Computed values

Crystal  Space group  Functional  Result
orthorhombic Co₃OF₅  Amm2, #38  r2SCAN+U  magnetisation 0.11 T
monoclinic K₂NpO₄(O₂)  C2/m, #12  DFT-r2SCAN  magnetisation 0.068 T
orthorhombic FeNi₂B  Pnma, #62  DFT-r2SCAN  magnetisation 1.01 T; spin polarisation at Fermi level -39 %
monoclinic Rb₃Ba₂NpO₆  C2/m, #12  DFT-r2SCAN  magnetisation 0.095 T
monoclinic Li₂CeHfSe₄  P2/m, #10  DFT-r2SCAN  magnetisation 0.078 T; spin polarisation at Fermi level 26 %
monoclinic K₂CeU₂S₆  C2/m, #12  r2SCAN+rVV10  magnetisation 0.22 T; spin polarisation at Fermi level 100 %
cubic KLi₄Cu₃Cl₁₂  Im3̄, #204  DFT-r2SCAN  magnetisation 0.058 T; spin polarisation at Fermi level 100 %
tetragonal TaCrNi₁₄  P4/mmm, #123  DFT-r2SCAN  magnetisation 0.38 T; spin polarisation at Fermi level -70 %
orthorhombic Ti₅AuSn₃  Ima2, #46  DFT-r2SCAN  magnetisation 0.023 T; spin polarisation at Fermi level 1 %
K2TlPu3O12  R-3m  DFT-r2SCAN  magnetisation 0.037 T
orthorhombic Fe₁₃Ga₃  Amm2, #38  DFT-r2SCAN  magnetisation 2.03 T; spin polarisation at Fermi level -43 %
monoclinic Rb₃Na₂AgF₉  C2/m, #12  DFT-r2SCAN  magnetisation 0.048 T; spin polarisation at Fermi level 99 %
cubic Mn₂AuSe₄  Fd3̄m, #227  DFT-r2SCAN  magnetisation 0.53 T; spin polarisation at Fermi level 93 %
orthorhombic BaCuVTe₃  Cmcm, #63  r2SCAN+rVV10  magnetisation 0.15 T; spin polarisation at Fermi level 78 %
α-scandium  -  DFT-r2SCAN  magnetisation 0.32 T; spin polarisation at Fermi level -16 %
monoclinic Sc₄CP  C2/c, #15  DFT-r2SCAN  magnetisation 0.073 T; spin polarisation at Fermi level 26 %
triclinic Cr(PO₄)(OH)  P1̄, #2  r2SCAN+U  magnetisation 0.29 T; spin polarisation at Fermi level 100 %
α-manganic oxide  Pbca, #61  r2SCAN+U  magnetisation 1.76 T
tetragonal Ti₂Fe₄GaAl  P4/mmm, #123  DFT-r2SCAN  magnetisation 0.27 T; spin polarisation at Fermi level -73 %
monoclinic Na₂Cu(SO₄)₂·2H₂O  P2₁/c, #14  r2SCAN+U  magnetisation 0.061 T
FeNiRh2  P4/mmm  DFT-r2SCAN  magnetisation 1.23 T; spin polarisation at Fermi level -23 %
Y4Sb2Te  I-42d  r2SCAN+rVV10  magnetisation 0.089 T; spin polarisation at Fermi level -24 %
monoclinic Bi₂MnF₁₁  C2/c, #15  r2SCAN+U  magnetisation 0.17 T; spin polarisation at Fermi level -1 %